formula & space group & method & average volume per atom [Å³ per atom] \\
\hline
monoclinic K$_2$NaGaI$_4$ & P2/m, no. 10 & r2SCAN & 40 \\